Formula; Symmetry; Theory; Result
Al3Cu2Ca2; No. 12; DFT (r2SCAN); "elastic constant (C11) 97.5 GPa; elastic constant (C12) 32.9 GPa; elastic constant (C13) 26.8 GPa; elastic constant (C22) 144 GPa; elastic constant (C23) 50.8 GPa; elastic constant (C33) 132 GPa"
Ca5P8; C2/m; DFT (r2SCAN); "elastic constant (C11) 109 GPa; elastic constant (C12) 28.6 GPa; elastic constant (C13) 30.1 GPa; elastic constant (C22) 116 GPa; elastic constant (C23) 28.4 GPa; elastic constant (C33) 109 GPa"
Fe2La5B6; No. 166; DFT (r2SCAN); "elastic constant (C11) 228 GPa; elastic constant (C12) 32.0 GPa; elastic constant (C13) 23.9 GPa; elastic constant (C33) 47.7 GPa; elastic constant (C44) 38.3 GPa; elastic constant (C14) 1.0 GPa"
V2FeAgO7; No. 2; r2SCAN+U; "elastic constant (C45) 6.2 GPa; elastic constant (C46) -5.0 GPa; elastic constant (C56) 10.7 GPa"